{"compound": "Y₈Rh₅C₁₂", "space_group": "C2/m", "method": "DFT (PBEsol)", "root mean square Fermi speed [×10⁶ m/s]": 0.37, "coupling weighted logarithmic mean phonon energy [meV]": 13, "coupling weighted root mean square phonon energy [meV]": 31, "lambda times mean square phonon energy [meV²]": 460, "phonon energy below which half of lambda lies [meV]": 11, "highest phonon energy [meV]": 200}
{"compound": "C12H12O4", "space_group": "P-1", "method": "r2SCAN+rVV10", "electrons per atom (filled shells, C 2p)": 2.7, "band centre from the valence band top (filled shells, C 2p) [eV]": -5.52, "electrons per atom (filled shells, H 1s)": 0.7, "band centre from the valence band top (filled shells, H 1s) [eV]": -5.91, "electrons per atom (filled shells, O 2p)": 4.4, "band centre from the valence band top (filled shells, O 2p) [eV]": -4.85}
{"compound": "Eu₂H₃Br", "space_group": "P3̄m1", "method": "hybrid DFT (HSE06)", "computed band gap [eV]": 1.4}
{"compound": "La2Rh6Sb", "space_group": "C2/m", "method": "DFT (r2SCAN)", "plasma frequency [eV]": 3.16, "rms Fermi velocity [×10⁵ m/s]": 2.78, "resistivity times mean free path [×10⁻¹⁶ Ω m²]": 15.4, "lowest plasma frequency [eV]": 1.96, "highest plasma frequency [eV]": 3.76, "resistivity times mean free path along best axis [×10⁻¹⁶ Ω m²]": 11.1}
{"compound": "Pt₂As₂O₇", "space_group": "Fd3̄m", "method": "DFT (r2SCAN)", "nearest neighbours (Pt–O) [Å]": 1.99, "nearest neighbours (As–O) [Å]": 2.16}
{"compound": "GaSb/Hg0.0625Cd0.9375Se on GaSb(110)", "method": "HSE06 + SOC", "remark": "this method failed a lab check: barrier for electrons", "electron barrier from the first layer into the second [eV]": -0.713}
{"compound": "Si with an a-Al₀.₅Hf₀.₅O₁.₀₇N₀.₄₆ overlayer", "method": "dielectric-dependent PBE0", "remark": "a learned potential made the glass; this method failed its lab check", "computed insulator gap [eV]": 4.773}
{"compound": "Bi2O2(SO4)", "space_group": "C2/c", "system": "electrons", "method": "HSE06 + SOC", "Seebeck coefficient at 900 K (doping 1e+18 per cm³) [μV/K]": -720, "Seebeck coefficient at 900 K (doping 1e+19 per cm³) [μV/K]": -522, "Seebeck coefficient at 900 K (doping 1e+20 per cm³) [μV/K]": -327, "Seebeck coefficient at 900 K (doping 1e+21 per cm³) [μV/K]": -157}
{"compound": "Zr6O11", "space_group": "Pmm2", "method": "HSE06 + SOC", "undoped conductivity over relaxation time (a, 600 K) [×10¹⁸ per Ω m s]": 0.00018, "undoped conductivity over relaxation time (a, 900 K) [×10¹⁸ per Ω m s]": 0.011, "undoped conductivity over relaxation time (b, 600 K) [×10¹⁸ per Ω m s]": 0.00011, "undoped conductivity over relaxation time (b, 900 K) [×10¹⁸ per Ω m s]": 0.0069}
{"compound": "Ag₂CdPbSe₂Te₂", "space_group": "Fmm2", "method": "DFT (r2SCAN)", "remark": "without LO-TO splitting", "highest zone-center phonon frequency [cm⁻¹]": 165}
{"compound": "BaPt(BO3)2", "space_group": "R-3", "method": "DFT (r2SCAN)", "field gradient Vzz (Ba) [×10²¹ V/m²]": -17.8, "field gradient's asymmetry (Ba)": 0.00, "quadrupole coupling size (Ba) [MHz]": 102, "highest NQR line (Ba) [MHz]": 50.8, "field gradient Vzz (B) [×10²¹ V/m²]": 2.73, "field gradient's asymmetry (B)": 0.00}
{"compound": "Ba2AuZn3Ge4", "space_group": "P-4m2", "method": "DFT (r2SCAN)", "nearest neighbours (Zn–Ge) [Å]": 2.60, "nearest neighbours (Au–Ge) [Å]": 2.65, "nearest neighbours (Ba–Ge) [Å]": 3.45}
{"compound": "Sr₃ZrFe₂O₉", "space_group": "P4/mmm", "method": "DFT (PBEsol)", "density of states within about 0.4 eV of the Fermi level [states/eV per atom]": 0.225, "spin polarisation near the Fermi level [%]": -44.12, "largest spin moment on one atom [μB]": 2.685}
{"compound": "BaMg2Ag4Al", "space_group": "R-3m", "method": "DFT (r2SCAN)", "interband ε2 (0.5 eV)": 59, "interband ε2 (0.75 eV)": 35, "interband ε2 (1 eV)": 29, "interband ε2 (1.25 eV)": 22, "interband ε2 (1.5 eV)": 19, "interband ε2 (2 eV)": 12}
{"compound": "La₂ScRh₃Sb₄", "space_group": "P4̄m2", "method": "DFT (r2SCAN)", "mean interband ε2 from 800 to 2500 nm": 19}
{"compound": "IrV₂O₇", "space_group": "P2₁/c", "method": "r2SCAN+rVV10", "volume [Å³ per atom]": 10}